Calculations on Ba5H4S2 [R-3m] with r²SCAN+rVV10 yield a magnetisation of 0.075 T and a spin polarisation at Fermi level of 100 %.
Calculations on Rb2NiFeS4 [Fddd] with r²SCAN+rVV10 yield a magnetisation of 0.11 T.
With r²SCAN+U, we obtain for BaZnCrF7 [P2_1/c] a magnetisation of 0.27 T.
Calculations on Na2OsO5(O2) [P21] with r2SCAN yield a magnetisation of 0.14 T.
With r2SCAN, we obtain for Ag3(AsO4)2 [P-1] a magnetisation of 0.064 T and a spin polarisation at Fermi level of -98 %.
Calculations on V5FeRu6 [Cmmm] with r2SCAN yield a magnetisation of 0.10 T and a spin polarisation at Fermi level of -70 %.
Calculations on Sc2SnO [Pnma] with r2SCAN yield a magnetisation of 0.081 T and a spin polarisation at Fermi level of 8 %.
Calculations on Sr2CaCu3O6 [P4/mmm] with r2SCAN yield a magnetisation of 0.016 T and a spin polarisation at Fermi level of -63 %.
With r²SCAN+rVV10, we obtain for Ba4BiSe2 [I4_1/amd] a magnetisation of 0.036 T and a spin polarisation at Fermi level of 61 %.
With r2SCAN, we obtain for NiGaS2 [I2_12_12_1] a magnetisation of 0.16 T and a spin polarisation at Fermi level of -100 %.
Calculations on Ba4Ta3VO12 [Im-3m] with r²SCAN+U yield a magnetisation of 0.085 T and a spin polarisation at Fermi level of -100 %.
With r²SCAN+rVV10, we obtain for SrLaBi [P4/nmm] a magnetisation of 0.009 T.
Calculations on Cs5U2F12 [C2/m] with r²SCAN+U yield a magnetisation of 0.14 T and a spin polarisation at Fermi level of 100 %.
With r²SCAN+rVV10, we obtain for CsUTe2F [P21/m] a magnetisation of 0.13 T and a spin polarisation at Fermi level of 100 %.
With r2SCAN, we obtain for Zr2Co4P3 [P-62m] a magnetisation of 0.054 T and a spin polarisation at Fermi level of 81 %.
Calculations on LiSrPuCl6 [P-31c] with r²SCAN+U yield a magnetisation of 0.23 T.
Calculations on Sc6MnIn2 [P-62m] with r2SCAN yield a magnetisation of 0.003 T and a spin polarisation at Fermi level of 65 %.
With r2SCAN, we obtain for Y4Pd [I-42d] a magnetisation of 0.15 T and a spin polarisation at Fermi level of 31 %.
With r2SCAN, we obtain for CsK2PdF6 [P21/c] a magnetisation of 0.061 T.
With r2SCAN, we obtain for LiCu3MnSe4 [P-43m] a magnetisation of 0.19 T and a spin polarisation at Fermi level of 97 %.
Calculations on HfV4W [F-43m] with r2SCAN yield a magnetisation of 0.038 T and a spin polarisation at Fermi level of -18 %.
Calculations on Sc2HfRu3Ge3 [Amm2] with r2SCAN yield a magnetisation of 0.001 T and a spin polarisation at Fermi level of 5 %.
Calculations on BaCaVF7 [P21/c] with r²SCAN+U yield a magnetisation of 0.16 T.
With r2SCAN, we obtain for CuHgGeF6 [C2] a magnetisation of 0.042 T and a spin polarisation at Fermi level of -97 %.